DFT results

Task: estimate the the learned potential PET-OMATPES, at its own relaxed structure and not DFT's result for KCo3Se6 (Cm).
Answer: MLIP-relaxed volume 24.37 Å^3/atom, MLFF-predicted E_form after MLFF relaxation -0.532 eV per atom and energy relative to competing phases from a machine-learning potential at its own optimized geometries -9 meV atom⁻¹

Q: What does HSE06 give for GaZrS3 (P3m1)?
A: The calculated band gap E_g is 1.2 eV.

Q: What does PBE give for α-Ti (P6_3/mmc) (at 10 gigapascals)?
A: The lowest q = 0 optical phonon frequency ν_opt (minus sign if imaginary) is 125.2 cm-1.

Task: estimate the PBEsol result for a two-dimensional (2D) nanosheet of VSe2 (vanadium selenide) (with the lattice vectors of VS2) (remark: doubtful).
Answer: density of states within about 0.2 eV of the Fermi energy 0.759 states/eV per atom

Q: What does r²SCAN give for Cs2NaAuO2 (cesium sodium gold oxide) (Ibam)?
A: The ΔE_f is -1.0 eV per atom.

Q: What does r2SCAN+rVV10 give for Na3TlI4 (sodium thallium iodide) (Cmcm)?
A: The ΔE_f is -1.3 eV per atom.

Q: What does PBEsol give for ordered K0.5Na0.5Br (P4/mmm)?
A: The calculated band gap E_g is 3.9 eV.

Task: estimate the r2SCAN, of the electrons alone, at long wavelengths result for alpha-MgSO4.
Answer: birefringence magnitude 0.014 and index of refraction (n) 1.589
When it is measured, the refractive index is 1.56 (orthorhombic, at 589 nm, single value).

Q: What does PBEsol, for the best-conducting or the mean polarisation give for the Ca-Mg-Ag compound CaMgAg (Pnma) (wavelength: 350, thickness: 10) (remark: above a zero of ε1 at 4.72 eV that is too damped to count)?
A: The lowest plasmon energy for the most conductive or the average polarisation is 9.32 eV.

Q: What does r2SCAN+rVV10 give for LiAlTe2 (I-42d)?
A: The max. Brillouin FOM (n⁷p²/ρv) is 297.7 10⁻⁹ m² s/kg, the pressure coefficient of the mean refractive index is 14.48 10⁻³ per GPa, the maximum stress-optic coefficient is 40.8 per TPa and the largest longitudinal-mode acousto-optic figure of merit is 11.65 10⁻¹⁵ s³/kg.

Q: What does HSE06 give for LiPbF3 (R3c)?
A: The calculated min. direct gap is 5.57 eV.

Q: What does r²SCAN give for ordered Ge0.5Si0.5O2 (I4_1md)?
A: The calculated band gap E_g is 4.0 eV.